Computed values

r²SCAN+rVV10 predicts that amorphous Sn38In32Si30 oxide (remark: a learned potential made the glass) has a harmonic specific heat at 100 K of 0.177 J g⁻¹ K⁻¹, a harmonic specific heat at 150 K of 0.262 J g⁻¹ K⁻¹, a harmonic specific heat at 200 K of 0.328 J g⁻¹ K⁻¹, a harmonic specific heat at 250 K of 0.380 J g⁻¹ K⁻¹, a harmonic specific heat at 300 K of 0.421 J g⁻¹ K⁻¹ and a harmonic specific heat at 400 K of 0.476 J g⁻¹ K⁻¹.
r²SCAN+rVV10 predicts that non-crystalline Ge28Se72 (remark: a learned potential made the glass) has a harmonic specific heat at 500 K of 0.316 J g⁻¹ K⁻¹ and a harmonic specific heat at 600 K of 0.318 J g⁻¹ K⁻¹.
r²SCAN+rVV10 gives non-crystalline 55Ta2O5·35.7TiO2·9.3BaO (remark: a learned potential made the glass) a harmonic specific heat at 100 K of 0.143 J g⁻¹ K⁻¹, a harmonic specific heat at 150 K of 0.209 J g⁻¹ K⁻¹, a harmonic specific heat at 200 K of 0.260 J g⁻¹ K⁻¹, a harmonic specific heat at 250 K of 0.299 J g⁻¹ K⁻¹, a harmonic specific heat at 300 K of 0.329 J g⁻¹ K⁻¹ and a harmonic specific heat at 400 K of 0.368 J g⁻¹ K⁻¹.
r²SCAN+rVV10 gives non-crystalline Si16B30C35N19 (2.620 g/cc) (remark: a learned potential made the glass) a harmonic specific heat at 100 K of 0.153 J g⁻¹ K⁻¹, a harmonic specific heat at 150 K of 0.322 J g⁻¹ K⁻¹, a harmonic specific heat at 200 K of 0.500 J g⁻¹ K⁻¹, a harmonic specific heat at 250 K of 0.667 J g⁻¹ K⁻¹, a harmonic specific heat at 300 K of 0.816 J g⁻¹ K⁻¹ and a harmonic specific heat at 400 K of 1.05 J g⁻¹ K⁻¹.
r²SCAN+rVV10 predicts that non-crystalline Hf0.48Zr0.31Al0.21O1.703N0.128 (remark: a learned potential made the glass) has a harmonic specific heat at 500 K of 0.420 J g⁻¹ K⁻¹ and a harmonic specific heat at 600 K of 0.435 J g⁻¹ K⁻¹.
r²SCAN+rVV10 predicts that non-crystalline 87ZrO2·13TiO2 (remark: a learned potential made the glass) has a harmonic specific heat at 500 K of 0.568 J g⁻¹ K⁻¹ and a harmonic specific heat at 600 K of 0.587 J g⁻¹ K⁻¹.
r2SCAN predicts that a-Fe63Co26P11 (remark: a learned potential made the glass) has a harmonic specific heat at 100 K of 0.245 J g⁻¹ K⁻¹, a harmonic specific heat at 150 K of 0.334 J g⁻¹ K⁻¹, a harmonic specific heat at 200 K of 0.381 J g⁻¹ K⁻¹, a harmonic specific heat at 250 K of 0.407 J g⁻¹ K⁻¹, a harmonic specific heat at 300 K of 0.423 J g⁻¹ K⁻¹ and a harmonic specific heat at 400 K of 0.440 J g⁻¹ K⁻¹.
r²SCAN+rVV10 predicts that non-crystalline Si0.7B0.24Al0.06O1.415N0.29 (remark: a learned potential made the glass; the cells have voids) has a harmonic specific heat at 500 K of 1.02 J g⁻¹ K⁻¹ and a harmonic specific heat at 600 K of 1.09 J g⁻¹ K⁻¹.
r²SCAN+rVV10 gives non-crystalline 79.5SiO2·20.5B2O3 (remark: a learned potential made the glass) a harmonic specific heat at 500 K of 1.03 J g⁻¹ K⁻¹ and a harmonic specific heat at 600 K of 1.11 J g⁻¹ K⁻¹.
r²SCAN+rVV10 predicts that non-crystalline Sb25Te21Se54 (remark: a learned potential made the glass) has a harmonic specific heat at 100 K of 0.197 J g⁻¹ K⁻¹, a harmonic specific heat at 150 K of 0.222 J g⁻¹ K⁻¹, a harmonic specific heat at 200 K of 0.233 J g⁻¹ K⁻¹, a harmonic specific heat at 250 K of 0.239 J g⁻¹ K⁻¹, a harmonic specific heat at 300 K of 0.242 J g⁻¹ K⁻¹ and a harmonic specific heat at 400 K of 0.245 J g⁻¹ K⁻¹.
r2SCAN predicts that a-W51Y20Zr17Al12 (remark: a learned potential made the glass) has a harmonic specific heat at 100 K of 0.133 J g⁻¹ K⁻¹, a harmonic specific heat at 150 K of 0.160 J g⁻¹ K⁻¹, a harmonic specific heat at 200 K of 0.172 J g⁻¹ K⁻¹, a harmonic specific heat at 250 K of 0.178 J g⁻¹ K⁻¹, a harmonic specific heat at 300 K of 0.182 J g⁻¹ K⁻¹ and a harmonic specific heat at 400 K of 0.186 J g⁻¹ K⁻¹.
r²SCAN+rVV10 predicts that non-crystalline 45BaO·32ZnO·23SiO2 (remark: a learned potential made the glass) has a harmonic specific heat at 100 K of 0.212 J g⁻¹ K⁻¹, a harmonic specific heat at 150 K of 0.282 J g⁻¹ K⁻¹, a harmonic specific heat at 200 K of 0.332 J g⁻¹ K⁻¹, a harmonic specific heat at 250 K of 0.369 J g⁻¹ K⁻¹, a harmonic specific heat at 300 K of 0.397 J g⁻¹ K⁻¹ and a harmonic specific heat at 400 K of 0.434 J g⁻¹ K⁻¹.
r²SCAN+rVV10 predicts that non-crystalline Si32As24Se44 (remark: a learned potential made the glass) has a harmonic specific heat at 100 K of 0.224 J g⁻¹ K⁻¹, a harmonic specific heat at 150 K of 0.284 J g⁻¹ K⁻¹, a harmonic specific heat at 200 K of 0.322 J g⁻¹ K⁻¹, a harmonic specific heat at 250 K of 0.345 J g⁻¹ K⁻¹, a harmonic specific heat at 300 K of 0.361 J g⁻¹ K⁻¹ and a harmonic specific heat at 400 K of 0.378 J g⁻¹ K⁻¹.
r²SCAN+rVV10 gives non-crystalline 51ZrO2·49SiO2 (remark: a learned potential made the glass) a harmonic specific heat at 100 K of 0.209 J g⁻¹ K⁻¹, a harmonic specific heat at 150 K of 0.325 J g⁻¹ K⁻¹, a harmonic specific heat at 200 K of 0.417 J g⁻¹ K⁻¹, a harmonic specific heat at 250 K of 0.490 J g⁻¹ K⁻¹, a harmonic specific heat at 300 K of 0.548 J g⁻¹ K⁻¹ and a harmonic specific heat at 400 K of 0.629 J g⁻¹ K⁻¹.
r²SCAN+rVV10 gives non-crystalline 83HfO2·17Al2O3 (remark: a learned potential made the glass) a harmonic specific heat at 500 K of 0.380 J g⁻¹ K⁻¹ and a harmonic specific heat at 600 K of 0.394 J g⁻¹ K⁻¹.
r²SCAN+rVV10 gives non-crystalline 37.4Al2O3·37.4TiO2·18.7ZrO2·6.5Bi2O3 (remark: a learned potential made the glass) a harmonic specific heat at 500 K of 0.688 J g⁻¹ K⁻¹ and a harmonic specific heat at 600 K of 0.718 J g⁻¹ K⁻¹.
r2SCAN gives a-Fe68Ga5B27 (remark: a learned potential made the glass) a harmonic specific heat at 500 K of 0.522 J g⁻¹ K⁻¹ and a harmonic specific heat at 600 K of 0.534 J g⁻¹ K⁻¹.
r²SCAN+rVV10 predicts that non-crystalline 32.5In2O3·34.4ZnO·33.1SnO2 (remark: a learned potential made the glass) has a harmonic specific heat at 500 K of 0.445 J g⁻¹ K⁻¹ and a harmonic specific heat at 600 K of 0.458 J g⁻¹ K⁻¹.
r²SCAN+rVV10 predicts that amorphous Al oxynitride with 40% N (remark: a learned potential made the glass) has a harmonic specific heat at 500 K of 1.01 J g⁻¹ K⁻¹ and a harmonic specific heat at 600 K of 1.06 J g⁻¹ K⁻¹.
r²SCAN+rVV10 predicts that non-crystalline 51.5Al2O3·34.8MgO·13.6SiO2 (remark: a learned potential made the glass) has a harmonic specific heat at 500 K of 1.03 J g⁻¹ K⁻¹ and a harmonic specific heat at 600 K of 1.08 J g⁻¹ K⁻¹.
r²SCAN+rVV10 predicts that amorphous Hf58La28Si8Ba6 oxynitride with 14% N (remark: a learned potential made the glass) has a harmonic specific heat at 500 K of 0.335 J g⁻¹ K⁻¹ and a harmonic specific heat at 600 K of 0.346 J g⁻¹ K⁻¹.
r²SCAN+rVV10 predicts that non-crystalline Si13As31Se56 (remark: a learned potential made the glass) has a harmonic specific heat at 500 K of 0.340 J g⁻¹ K⁻¹ and a harmonic specific heat at 600 K of 0.344 J g⁻¹ K⁻¹.
r²SCAN+rVV10 gives non-crystalline Sb7Te43S50 (remark: a learned potential made the glass) a harmonic specific heat at 500 K of 0.306 J g⁻¹ K⁻¹ and a harmonic specific heat at 600 K of 0.309 J g⁻¹ K⁻¹.
r²SCAN+rVV10 gives non-crystalline 38.6Nb2O5·12.9Ta2O5·18.2TiO2·30.3TeO2 (remark: a learned potential made the glass) a harmonic specific heat at 100 K of 0.178 J g⁻¹ K⁻¹, a harmonic specific heat at 150 K of 0.266 J g⁻¹ K⁻¹, a harmonic specific heat at 200 K of 0.333 J g⁻¹ K⁻¹, a harmonic specific heat at 250 K of 0.384 J g⁻¹ K⁻¹, a harmonic specific heat at 300 K of 0.422 J g⁻¹ K⁻¹ and a harmonic specific heat at 400 K of 0.471 J g⁻¹ K⁻¹.
r²SCAN+rVV10 predicts that amorphous Ge16Se75Te9 (remark: a learned potential made the glass) has a harmonic specific heat at 100 K of 0.214 J g⁻¹ K⁻¹, a harmonic specific heat at 150 K of 0.253 J g⁻¹ K⁻¹, a harmonic specific heat at 200 K of 0.272 J g⁻¹ K⁻¹, a harmonic specific heat at 250 K of 0.282 J g⁻¹ K⁻¹, a harmonic specific heat at 300 K of 0.288 J g⁻¹ K⁻¹ and a harmonic specific heat at 400 K of 0.294 J g⁻¹ K⁻¹.
r²SCAN+rVV10 predicts that amorphous Zn61In33W6 oxide (remark: a learned potential made the glass) has a harmonic specific heat at 100 K of 0.197 J g⁻¹ K⁻¹, a harmonic specific heat at 150 K of 0.279 J g⁻¹ K⁻¹, a harmonic specific heat at 200 K of 0.340 J g⁻¹ K⁻¹, a harmonic specific heat at 250 K of 0.384 J g⁻¹ K⁻¹, a harmonic specific heat at 300 K of 0.415 J g⁻¹ K⁻¹ and a harmonic specific heat at 400 K of 0.454 J g⁻¹ K⁻¹.
r2SCAN predicts that a-Fe60Co17P23 (remark: a learned potential made the glass) has a harmonic specific heat at 100 K of 0.248 J g⁻¹ K⁻¹, a harmonic specific heat at 150 K of 0.343 J g⁻¹ K⁻¹, a harmonic specific heat at 200 K of 0.395 J g⁻¹ K⁻¹, a harmonic specific heat at 250 K of 0.425 J g⁻¹ K⁻¹, a harmonic specific heat at 300 K of 0.443 J g⁻¹ K⁻¹ and a harmonic specific heat at 400 K of 0.464 J g⁻¹ K⁻¹.
r²SCAN+rVV10 predicts that amorphous Hf45Si34Al11Y10 oxide (remark: a learned potential made the glass) has a harmonic specific heat at 100 K of 0.150 J g⁻¹ K⁻¹, a harmonic specific heat at 150 K of 0.227 J g⁻¹ K⁻¹, a harmonic specific heat at 200 K of 0.290 J g⁻¹ K⁻¹, a harmonic specific heat at 250 K of 0.339 J g⁻¹ K⁻¹, a harmonic specific heat at 300 K of 0.378 J g⁻¹ K⁻¹ and a harmonic specific heat at 400 K of 0.431 J g⁻¹ K⁻¹.
r²SCAN+rVV10 gives non-crystalline 53Ta2O5·47Bi2O3 (remark: a learned potential made the glass) a harmonic specific heat at 100 K of 0.130 J g⁻¹ K⁻¹, a harmonic specific heat at 150 K of 0.178 J g⁻¹ K⁻¹, a harmonic specific heat at 200 K of 0.215 J g⁻¹ K⁻¹, a harmonic specific heat at 250 K of 0.241 J g⁻¹ K⁻¹, a harmonic specific heat at 300 K of 0.261 J g⁻¹ K⁻¹ and a harmonic specific heat at 400 K of 0.286 J g⁻¹ K⁻¹.
r²SCAN+rVV10 predicts that non-crystalline 42.9La2O3·35.7TiO2·14.3ZrO2·7.1SiO2 (remark: a learned potential made the glass) has a harmonic specific heat at 500 K of 0.460 J g⁻¹ K⁻¹ and a harmonic specific heat at 600 K of 0.473 J g⁻¹ K⁻¹.
r²SCAN+rVV10 predicts that non-crystalline 49.6ZnO·22.6Ga2O3·17.3In2O3·10.5Al2O3 (remark: a learned potential made the glass) has a harmonic specific heat at 500 K of 0.553 J g⁻¹ K⁻¹ and a harmonic specific heat at 600 K of 0.572 J g⁻¹ K⁻¹.
r²SCAN+rVV10 predicts that non-crystalline 32.5In2O3·24.8Al2O3·29.1SnO2·13.7Ga2O3 (remark: a learned potential made the glass) has a harmonic specific heat at 500 K of 0.526 J g⁻¹ K⁻¹ and a harmonic specific heat at 600 K of 0.545 J g⁻¹ K⁻¹.